crystal  symmetry  system  theory  result
TiHf3CN3  #25  on the lattice of Hf3ZrCN3  GGA-PBEsol  avg. NN distance r_NN 2.240 Å; ⟨d_NN⟩ (Ti site, 6-fold coordination) 2.260 Å
Hg3S2Te  P3m1  on the lattice of Cd3S2Te  r²SCAN  avg. NN distance r_NN 2.588 Å; ⟨d_NN⟩ (Hg site, 4-fold coordination) 2.649 Å
AuCaBa2  #59  -2.4% biaxial strain in the (100) plane, other dimensions held  r²SCAN  avg. NN distance r_NN 3.152 Å; shortest bond length from Ca to its first coordination sphere 2.940 Å; maximum distance from Ca to its first-shell neighbors 2.940 Å
AgBrCl  #11  sheet, 1 layer  r²SCAN+D3(BJ)  avg. NN distance r_NN 2.506 Å; z_max − z_min of the atomic positions 3.298 Å; a 3.584 Å; length of lattice vector b 7.295 Å
Cd2Sm  -  (10-10) film, about 9 Å thick, with In for the outermost Cd  GGA-PBEsol  avg. NN distance r_NN 3.058 Å; z_max − z_min of the atomic positions 7.433 Å; shortest interatomic distance between a substituted site and the remainder of the film 3.024 Å
ZrYSe3  #11  (010) slab, 5.7 Å film  r²SCAN  avg. NN distance r_NN 2.634 Å; film thickness measured between the outermost atomic centers 6.698 Å; minimum interatomic distance 2.533 Å
MoMgF6  #12  sheet, 1 layer  HSE06+D3  avg. NN distance r_NN 1.958 Å; z_max − z_min of the atomic positions 2.446 Å; a 6.263 Å
Hf2TiSe3Te3  P3m1  +4.5% uniaxial strain along [11-20], other dimensions held  r²SCAN+D3(BJ)  avg. NN distance r_NN 2.719 Å; shortest bond length from Se to its first coordination sphere 2.651 Å; maximum distance from Se to its first-shell neighbors 2.710 Å
CaRuGa2  Pnma  (100) surface, 11.0 Å film  r²SCAN  avg. NN distance r_NN 2.592 Å; film thickness measured between the outermost atomic centers 9.446 Å; minimum interatomic distance 2.440 Å
Pt4Cu  #87  +1.6% biaxial strain in the (001) plane, other dimensions held  r²SCAN  avg. NN distance r_NN 2.724 Å; shortest bond length from Cu to its first coordination sphere 2.754 Å; maximum distance from Cu to its first-shell neighbors 2.775 Å
Sc5Sb4S  I4/mmm  (001) surface, 14.2 Å film  r²SCAN  avg. NN distance r_NN 2.777 Å; film thickness measured between the outermost atomic centers 11.60 Å; minimum interatomic distance 2.645 Å
Cu4Sc4Se7S  Imm2  on the lattice of Cu4In4Se7S  r²SCAN  avg. NN distance r_NN 2.441 Å; ⟨d_NN⟩ (Sc site, 4-fold coordination) 2.571 Å